Calculated properties

| compound | space group | theory | cell volume V [Å³] | number of atoms in the cell |
|---|---|---|---|---|
| O'3-sodium nickelate | - | PET-OMat-S (machine-learned potential) | 81.83 | 8 |
| orthorhombic WPO4N | #26 | DFT (r2SCAN) | 184.2 | 14 |